Task: estimate the r2SCAN result for Ba2PdGa3 (Pmm2).
Answer: energy above the hull (EAH) 53 meV atom⁻¹, atomisation energy per atom 3.37 eV per atom, DOS at E$_F$ 0.34 per eV per atom, band-structure Sommerfeld coefficient γ$_{band}$ 4.74 mJ/(mol K²) and density 5.83 g/cm3

Task: estimate the r2SCAN result for Sn$_2$Mo$_{15}$S$_{19}$ (P6$_3$/m, no. 176).
Answer: energy above the hull (EAH) 46 meV atom⁻¹, atomisation energy per atom 4.81 eV per atom, DOS at E$_F$ 0.43 per eV per atom, band-structure Sommerfeld coefficient γ$_{band}$ 36.4 mJ/(mol K²), density 5.30 g/cm3 and ΔE$_f$ with SOC -0.725 eV per atom